{"compound": "Ce4CO3", "space_group": "R-3m", "method": "r²SCAN", "volume of the conventional unit cell (hexagonal axes, Z = 3) [Å³]": 392.2}
{"compound": "WMoSe4", "space_group": "P-6m2", "method": "rev-vdW-DF2", "volume of the conventional unit cell [Å³]": 123.4, "number of formula units Z": 1, "volume per atom [Å³]": 20.57}
{"compound": "Cu2SiO4", "space_group": "P42/mcm", "method": "r2SCAN+U", "volume of the conventional unit cell [Å³]": 155.0, "number of atoms in the cell": 14}
{"compound": "Mg4Ir6AuAs6", "space_group": "Im-3m", "method": "r²SCAN", "volume of the conventional unit cell [Å³]": 562.4, "number of atoms in the cell": 34}